DFT-PBE gives Mg2SnSiO6 (space group R3) a unit cell volume (hexagonal axes) of 309.2 Å³, a number of atoms in the cell of 30 and a volume per atom of 10.31 Å³.
DFT-r2SCAN predicts that Zn₃CaSSe₃ (space group P3m1) has a unit cell volume (Z = 1) of 196.1 Å³.
MACE-MPA-0 (machine-learned potential) gives Al₃GaP₃Sb (space group P3m1) a unit cell volume of 182.7 Å³ and a number of formula units Z of 1.
BEEF-vdW predicts that GePb₁₀C (space group P3m1) has a unit cell volume of 472.2 Å³ and a number of atoms in the cell of 12.
PBE+D3(BJ) predicts that Tl2Al2SSe3 (space group P3m1) has a conventional cell volume (8 atoms) of 213.5 Å³ and a volume per atom of 26.69 Å³.
PET-OMat-S+D3(BJ) (machine-learned potential) gives SrCa2Sb2 (space group P-3m1) a unit-cell volume of 175.2 Å³ and a number of formula units Z of 1.
SCAN+rVV10 predicts that Ga₂STe₂ (space group Imm2) has a unit cell volume (10 atoms) of 283.4 Å³.
DFT-PBEsol gives B2 AlRh (space group Pm-3m) a unit cell volume (Z = 1) of 26.52 Å³.
DFT-r2SCAN predicts that RuIr5 (space group Cmmm) has a unit cell volume (Z = 2) of 168.8 Å³.
DFT-r2SCAN gives ReB₃ (space group P-6m2) a volume of the conventional unit cell (Z = 1) of 33.60 Å³ and a volume per atom of 8.400 Å³.
OFR2 gives In₃S₄ (space group P-43m) a volume of the conventional unit cell (7 atoms) of 188.3 Å³ and a volume per atom of 26.91 Å³.
DFT-r2SCAN predicts that Zr₆C₅Sb₂ (space group P-3m1) has a unit-cell volume of 219.8 Å³, a number of formula units Z of 1 and a volume per atom of 16.91 Å³.
DFT-HSE06 predicts that GaSrP (space group Pnma) has a unit cell volume of 291.2 Å³ and a number of formula units Z of 4.
DFT-r2SCAN gives Y2CrMoCSi2 (space group Cm) a unit-cell volume of 234.0 Å³ and a number of formula units Z of 2.
DFT-PBEsol predicts that HgNa₂SiS₄ (space group I-42m) has a unit-cell volume (16 atoms) of 384.4 Å³.
r²SCAN0 gives Mg8WO4(SO4)7 (space group Cm) a unit-cell volume of 1083 Å³ and a number of formula units Z of 2.
DFT-r2SCAN predicts that ZrSc₈N₆ (space group C2/m) has a unit cell volume (30 atoms) of 423.0 Å³.
DFT-PBEsol predicts that Hg₂Cd₄S₄TeSe (space group P1) has a volume of the unit cell of 322.3 Å³ and a number of formula units Z of 1.
PBE+U gives LiFeOF2 (space group C2/c) a volume of the unit cell of 451.6 Å³ and a number of formula units Z of 8.
MACE-MPA-0+D3(BJ) (machine-learned potential) predicts that MgH₂MoO₅ (space group P-1) has a unit cell volume (18 atoms) of 218.5 Å³.
vdW-DF-C09 predicts that SnMnNa₂I₆ (space group R3) has a cell volume V (hexagonal axes) of 1074 Å³ and a number of atoms in the cell of 30.
DFT-r2SCAN gives La4YIn5 (space group P4/mmm) a unit cell volume of 300.5 Å³ and a number of atoms in the cell of 10.
DFT-PBEsol predicts that Hf₂N₂O (space group Cc) has a cell volume (20 atoms) of 247.3 Å³.
DFT-r2SCAN predicts that In₅Ag₃Ba₂ (space group P-4m2) has a unit-cell volume of 279.1 Å³ and a number of atoms in the cell of 10.